amorphous silicon-hydrogen (57 at.% Si and 43 at.% H, density 1.706 g/cm³)
functional: r2SCAN+rVV10
remark: a learned potential made the glass
phonon contribution to the entropy at 300 K: 1.83 k_B per atom
energy of zero-point motion: 123 meV atom⁻¹

Ca2NiFeN2 (Pmmm)
functional: r2SCAN
energy above the hull (EAH): 29 meV atom⁻¹
cohesive energy per atom: 4.58 eV per atom
density of states at the Fermi level: 0.04 per eV per atom
band value of the electronic specific heat coefficient: 0.60 mJ/(mol K²)
density ρ: 4.08 g/cm^3